{"formula": "C12H8O4Pb", "sg": "C2/c", "xc": "r2SCAN+rVV10 shifted to the HSE06 gap", "photon energy at which the direct absorption coefficient reaches 1 μm⁻¹ [eV]": 2.81, "calculated absorption onset relative to the band gap [eV]": 0.07, "photon energy at which the direct absorption coefficient reaches 10 μm⁻¹ [eV]": 3.01, "direct-transition absorption coefficient α(589 nm) [per μm]": 0.00, "ideal solar cell efficiency η (thickness L = 0.5 μm, direct absorption) [%]": 6.6}
{"formula": "NdMoO4Br", "sg": "P-1", "xc": "r2SCAN shifted to the HSE06 gap", "remark": "4f levels left out", "photon energy at which the direct absorption coefficient reaches 1 μm⁻¹ [eV]": 4.01, "calculated absorption onset relative to the band gap [eV]": 0.95, "photon energy at which the direct absorption coefficient reaches 10 μm⁻¹ [eV]": 4.59, "direct-transition absorption coefficient α(589 nm) [per μm]": 0.00, "ideal solar cell efficiency η (thickness L = 0.5 μm, direct absorption) [%]": 0.5}
{"formula": "CsGaS3", "sg": "P2_1/c", "xc": "r2SCAN+rVV10 shifted to the HSE06 gap", "photon energy at which the direct absorption coefficient reaches 1 μm⁻¹ [eV]": 3.85, "calculated absorption onset relative to the band gap [eV]": 0.19, "photon energy at which the direct absorption coefficient reaches 10 μm⁻¹ [eV]": 4.56, "direct-transition absorption coefficient α(589 nm) [per μm]": 0.00, "ideal solar cell efficiency η (thickness L = 0.5 μm, direct absorption) [%]": 0.2}
{"formula": "Rb2NaRhBr6", "sg": "P-3m1", "xc": "r2SCAN+rVV10 shifted to the HSE06 gap", "photon energy at which the direct absorption coefficient reaches 1 μm⁻¹ [eV]": 3.19, "calculated absorption onset relative to the band gap [eV]": 0.23, "photon energy at which the direct absorption coefficient reaches 10 μm⁻¹ [eV]": 3.81, "direct-transition absorption coefficient α(589 nm) [per μm]": 0.00, "ideal solar cell efficiency η (thickness L = 0.5 μm, direct absorption) [%]": 2.9}
{"formula": "NaAg2IrCl6", "sg": "R-3", "xc": "r2SCAN shifted to the HSE06 gap", "photon energy at which the direct absorption coefficient reaches 1 μm⁻¹ [eV]": 3.59, "calculated absorption onset relative to the band gap [eV]": 0.10, "photon energy at which the direct absorption coefficient reaches 10 μm⁻¹ [eV]": 3.81, "direct-transition absorption coefficient α(589 nm) [per μm]": 0.00, "ideal solar cell efficiency η (thickness L = 0.5 μm, direct absorption) [%]": 1.0}
{"formula": "Ca2BiO2(AsO4)", "sg": "Cmc2_1", "xc": "r2SCAN shifted to the HSE06 gap + spin-orbit coupling", "photon energy at which the direct absorption coefficient reaches 1 μm⁻¹ [eV]": 4.57, "calculated absorption onset relative to the band gap [eV]": 0.39, "photon energy at which the direct absorption coefficient reaches 10 μm⁻¹ [eV]": 5.20, "direct-transition absorption coefficient α(589 nm) [per μm]": 0.00, "ideal solar cell efficiency η (thickness L = 0.5 μm, direct absorption) [%]": 0.0}
{"formula": "C14H18N4O4", "sg": "P21/c", "xc": "r2SCAN+rVV10 shifted to the HSE06 gap", "photon energy at which the direct absorption coefficient reaches 1 μm⁻¹ [eV]": 4.92, "calculated absorption onset relative to the band gap [eV]": 0.04, "photon energy at which the direct absorption coefficient reaches 10 μm⁻¹ [eV]": 5.32, "direct-transition absorption coefficient α(589 nm) [per μm]": 0.00, "ideal solar cell efficiency η (thickness L = 0.5 μm, direct absorption) [%]": 0.0}
{"formula": "Ag2PbZrCl8", "sg": "P-1", "xc": "r2SCAN+rVV10 shifted to the HSE06 gap", "photon energy at which the direct absorption coefficient reaches 1 μm⁻¹ [eV]": 3.17, "calculated absorption onset relative to the band gap [eV]": 0.01, "photon energy at which the direct absorption coefficient reaches 10 μm⁻¹ [eV]": 3.88, "direct-transition absorption coefficient α(589 nm) [per μm]": 0.00, "ideal solar cell efficiency η (thickness L = 0.5 μm, direct absorption) [%]": 2.9}
{"formula": "C4H16Mn2N2O14P2", "sg": "P2_1/c", "xc": "r2SCAN+U+rVV10 shifted to the HSE06 gap", "photon energy at which the direct absorption coefficient reaches 1 μm⁻¹ [eV]": 3.79, "calculated absorption onset relative to the band gap [eV]": 0.04, "photon energy at which the direct absorption coefficient reaches 10 μm⁻¹ [eV]": 6.77, "direct-transition absorption coefficient α(589 nm) [per μm]": 0.00, "ideal solar cell efficiency η (thickness L = 0.5 μm, direct absorption) [%]": 0.2}
{"formula": "Rb3Li2UCl9", "sg": "P-3m1", "xc": "r2SCAN+U shifted to the HSE06 gap", "photon energy at which the direct absorption coefficient reaches 1 μm⁻¹ [eV]": 4.47, "calculated absorption onset relative to the band gap [eV]": 1.27, "photon energy at which the direct absorption coefficient reaches 10 μm⁻¹ [eV]": 5.62, "direct-transition absorption coefficient α(589 nm) [per μm]": 0.00, "ideal solar cell efficiency η (thickness L = 0.5 μm, direct absorption) [%]": 0.3}
{"formula": "RbHf2Br9", "sg": "P2/c", "xc": "r2SCAN+rVV10 shifted to the HSE06 gap", "photon energy at which the direct absorption coefficient reaches 1 μm⁻¹ [eV]": 4.26, "calculated absorption onset relative to the band gap [eV]": 0.18, "photon energy at which the direct absorption coefficient reaches 10 μm⁻¹ [eV]": 4.42, "direct-transition absorption coefficient α(589 nm) [per μm]": 0.00, "ideal solar cell efficiency η (thickness L = 0.5 μm, direct absorption) [%]": 0.0}
{"formula": "C8H8Br2F2", "sg": "P21/c", "xc": "r2SCAN+rVV10 shifted to the HSE06 gap", "photon energy at which the direct absorption coefficient reaches 1 μm⁻¹ [eV]": 6.41, "calculated absorption onset relative to the band gap [eV]": 0.27, "photon energy at which the direct absorption coefficient reaches 10 μm⁻¹ [eV]": 6.89, "direct-transition absorption coefficient α(589 nm) [per μm]": 0.00, "ideal solar cell efficiency η (thickness L = 0.5 μm, direct absorption) [%]": 0.0}
{"formula": "ordered Na1.5Li0.5ThSe3", "sg": "C2/m", "xc": "r2SCAN+rVV10 shifted to the HSE06 gap", "photon energy at which the direct absorption coefficient reaches 1 μm⁻¹ [eV]": 3.43, "calculated absorption onset relative to the band gap [eV]": 0.32, "photon energy at which the direct absorption coefficient reaches 10 μm⁻¹ [eV]": 3.68, "direct-transition absorption coefficient α(589 nm) [per μm]": 0.00, "ideal solar cell efficiency η (thickness L = 0.5 μm, direct absorption) [%]": 1.6}
{"formula": "Sc2InIO8", "sg": "Cmmm", "xc": "r2SCAN shifted to the HSE06 gap", "photon energy at which the direct absorption coefficient reaches 1 μm⁻¹ [eV]": 4.28, "calculated absorption onset relative to the band gap [eV]": 0.84, "photon energy at which the direct absorption coefficient reaches 10 μm⁻¹ [eV]": 4.76, "direct-transition absorption coefficient α(589 nm) [per μm]": 0.00, "ideal solar cell efficiency η (thickness L = 0.5 μm, direct absorption) [%]": 0.0}
{"formula": "CdNiF4", "sg": "Cmmm", "xc": "r2SCAN+U shifted to the HSE06 gap", "photon energy at which the direct absorption coefficient reaches 1 μm⁻¹ [eV]": 6.19, "calculated absorption onset relative to the band gap [eV]": 1.38, "photon energy at which the direct absorption coefficient reaches 10 μm⁻¹ [eV]": 6.83, "direct-transition absorption coefficient α(589 nm) [per μm]": 0.00, "ideal solar cell efficiency η (thickness L = 0.5 μm, direct absorption) [%]": 0.0}
{"formula": "C26H36MnN2O14", "sg": "P-1", "xc": "r2SCAN+rVV10 shifted to the HSE06 gap", "photon energy at which the direct absorption coefficient reaches 1 μm⁻¹ [eV]": 5.50, "calculated absorption onset relative to the band gap [eV]": 1.48, "photon energy at which the direct absorption coefficient reaches 10 μm⁻¹ [eV]": 5.59, "direct-transition absorption coefficient α(589 nm) [per μm]": 0.00, "ideal solar cell efficiency η (thickness L = 0.5 μm, direct absorption) [%]": 0.0}
{"formula": "Hg3NpSe2Cl6", "sg": "C2/m", "xc": "r2SCAN+rVV10 shifted to the HSE06 gap", "photon energy at which the direct absorption coefficient reaches 1 μm⁻¹ [eV]": 3.18, "calculated absorption onset relative to the band gap [eV]": 0.43, "photon energy at which the direct absorption coefficient reaches 10 μm⁻¹ [eV]": 3.96, "direct-transition absorption coefficient α(589 nm) [per μm]": 0.00, "ideal solar cell efficiency η (thickness L = 0.5 μm, direct absorption) [%]": 1.8}
{"formula": "pyroxene CaMnGe2O6", "xc": "r2SCAN+U shifted to the HSE06 gap", "photon energy at which the direct absorption coefficient reaches 1 μm⁻¹ [eV]": 3.80, "calculated absorption onset relative to the band gap [eV]": 0.89, "photon energy at which the direct absorption coefficient reaches 10 μm⁻¹ [eV]": 5.50, "direct-transition absorption coefficient α(589 nm) [per μm]": 0.00, "ideal solar cell efficiency η (thickness L = 0.5 μm, direct absorption) [%]": 0.7}
{"formula": "Cs4As2S5", "sg": "Cm", "xc": "r2SCAN+rVV10 shifted to the HSE06 gap", "photon energy at which the direct absorption coefficient reaches 1 μm⁻¹ [eV]": 3.13, "calculated absorption onset relative to the band gap [eV]": 0.12, "photon energy at which the direct absorption coefficient reaches 10 μm⁻¹ [eV]": 3.36, "direct-transition absorption coefficient α(589 nm) [per μm]": 0.00, "ideal solar cell efficiency η (thickness L = 0.5 μm, direct absorption) [%]": 3.1}
{"formula": "NaBiMn2Cl8", "sg": "P2/m", "xc": "r2SCAN+U+rVV10 shifted to the HSE06 gap", "photon energy at which the direct absorption coefficient reaches 1 μm⁻¹ [eV]": 4.04, "calculated absorption onset relative to the band gap [eV]": 0.10, "photon energy at which the direct absorption coefficient reaches 10 μm⁻¹ [eV]": 4.35, "direct-transition absorption coefficient α(589 nm) [per μm]": 0.00, "ideal solar cell efficiency η (thickness L = 0.5 μm, direct absorption) [%]": 0.0}
{"formula": "Bi2(SO4)3", "sg": "R-3c", "xc": "r2SCAN shifted to the HSE06 gap + spin-orbit coupling", "photon energy at which the direct absorption coefficient reaches 1 μm⁻¹ [eV]": 4.22, "calculated absorption onset relative to the band gap [eV]": 0.02, "photon energy at which the direct absorption coefficient reaches 10 μm⁻¹ [eV]": 4.71, "direct-transition absorption coefficient α(589 nm) [per μm]": 0.00, "ideal solar cell efficiency η (thickness L = 0.5 μm, direct absorption) [%]": 0.0}
{"formula": "C6H4CdNO5P", "sg": "P2_1/c", "xc": "r2SCAN+rVV10 shifted to the HSE06 gap", "photon energy at which the direct absorption coefficient reaches 1 μm⁻¹ [eV]": 4.27, "calculated absorption onset relative to the band gap [eV]": 0.37, "photon energy at which the direct absorption coefficient reaches 10 μm⁻¹ [eV]": 4.63, "direct-transition absorption coefficient α(589 nm) [per μm]": 0.00, "ideal solar cell efficiency η (thickness L = 0.5 μm, direct absorption) [%]": 0.0}
{"formula": "KAsP2O8", "sg": "R-3", "xc": "r2SCAN shifted to the HSE06 gap", "photon energy at which the direct absorption coefficient reaches 1 μm⁻¹ [eV]": 5.81, "calculated absorption onset relative to the band gap [eV]": 0.31, "photon energy at which the direct absorption coefficient reaches 10 μm⁻¹ [eV]": 5.95, "direct-transition absorption coefficient α(589 nm) [per μm]": 0.00, "ideal solar cell efficiency η (thickness L = 0.5 μm, direct absorption) [%]": 0.0}
{"formula": "SrCrF5", "sg": "P2_1/c", "xc": "r2SCAN+U shifted to the HSE06 gap", "photon energy at which the direct absorption coefficient reaches 1 μm⁻¹ [eV]": 5.45, "calculated absorption onset relative to the band gap [eV]": 0.32, "photon energy at which the direct absorption coefficient reaches 10 μm⁻¹ [eV]": 6.99, "direct-transition absorption coefficient α(589 nm) [per μm]": 0.00, "ideal solar cell efficiency η (thickness L = 0.5 μm, direct absorption) [%]": 0.0}
{"formula": "KPbMoF6", "sg": "P-31c", "xc": "r2SCAN+U shifted to the HSE06 gap", "photon energy at which the direct absorption coefficient reaches 1 μm⁻¹ [eV]": 3.69, "calculated absorption onset relative to the band gap [eV]": 0.09, "photon energy at which the direct absorption coefficient reaches 10 μm⁻¹ [eV]": 5.78, "direct-transition absorption coefficient α(589 nm) [per μm]": 0.00, "ideal solar cell efficiency η (thickness L = 0.5 μm, direct absorption) [%]": 0.5}
{"formula": "Li2HfBr6", "sg": "P-31m", "xc": "r2SCAN+rVV10 shifted to the HSE06 gap", "photon energy at which the direct absorption coefficient reaches 1 μm⁻¹ [eV]": 4.45, "calculated absorption onset relative to the band gap [eV]": 0.11, "photon energy at which the direct absorption coefficient reaches 10 μm⁻¹ [eV]": 4.61, "direct-transition absorption coefficient α(589 nm) [per μm]": 0.00, "ideal solar cell efficiency η (thickness L = 0.5 μm, direct absorption) [%]": 0.0}
{"formula": "K2Ba(CO3)2", "sg": "R-3m", "xc": "r2SCAN shifted to the HSE06 gap", "photon energy at which the direct absorption coefficient reaches 1 μm⁻¹ [eV]": 6.58, "calculated absorption onset relative to the band gap [eV]": 1.54, "photon energy at which the direct absorption coefficient reaches 10 μm⁻¹ [eV]": 7.77, "direct-transition absorption coefficient α(589 nm) [per μm]": 0.00, "ideal solar cell efficiency η (thickness L = 0.5 μm, direct absorption) [%]": 0.0}
{"formula": "C28H29NO5", "sg": "P1", "xc": "r2SCAN+rVV10 shifted to the HSE06 gap", "photon energy at which the direct absorption coefficient reaches 1 μm⁻¹ [eV]": 4.35, "calculated absorption onset relative to the band gap [eV]": 0.07, "photon energy at which the direct absorption coefficient reaches 10 μm⁻¹ [eV]": 4.35, "direct-transition absorption coefficient α(589 nm) [per μm]": 0.00, "ideal solar cell efficiency η (thickness L = 0.5 μm, direct absorption) [%]": 0.0}
{"formula": "NiZrF6", "sg": "R-3", "xc": "r2SCAN+U shifted to the HSE06 gap", "photon energy at which the direct absorption coefficient reaches 1 μm⁻¹ [eV]": 6.60, "calculated absorption onset relative to the band gap [eV]": 0.11, "photon energy at which the direct absorption coefficient reaches 10 μm⁻¹ [eV]": 7.04, "direct-transition absorption coefficient α(589 nm) [per μm]": 0.00, "ideal solar cell efficiency η (thickness L = 0.5 μm, direct absorption) [%]": 0.0}
{"formula": "RaGa2Sb2O7", "sg": "R32", "xc": "r2SCAN shifted to the HSE06 gap", "photon energy at which the direct absorption coefficient reaches 1 μm⁻¹ [eV]": 4.70, "calculated absorption onset relative to the band gap [eV]": 0.26, "photon energy at which the direct absorption coefficient reaches 10 μm⁻¹ [eV]": 4.71, "direct-transition absorption coefficient α(589 nm) [per μm]": 0.00, "ideal solar cell efficiency η (thickness L = 0.5 μm, direct absorption) [%]": 0.0}
{"formula": "Y2WO6", "sg": "P2_12_12_1", "xc": "r2SCAN shifted to the HSE06 gap", "photon energy at which the direct absorption coefficient reaches 1 μm⁻¹ [eV]": 5.02, "calculated absorption onset relative to the band gap [eV]": 0.01, "photon energy at which the direct absorption coefficient reaches 10 μm⁻¹ [eV]": 5.26, "direct-transition absorption coefficient α(589 nm) [per μm]": 0.00, "ideal solar cell efficiency η (thickness L = 0.5 μm, direct absorption) [%]": 0.0}
{"formula": "C24H32N2O4", "sg": "P-1", "xc": "r2SCAN+rVV10 shifted to the HSE06 gap", "photon energy at which the direct absorption coefficient reaches 1 μm⁻¹ [eV]": 3.52, "calculated absorption onset relative to the band gap [eV]": 0.05, "photon energy at which the direct absorption coefficient reaches 10 μm⁻¹ [eV]": 3.58, "direct-transition absorption coefficient α(589 nm) [per μm]": 0.00, "ideal solar cell efficiency η (thickness L = 0.5 μm, direct absorption) [%]": 1.1}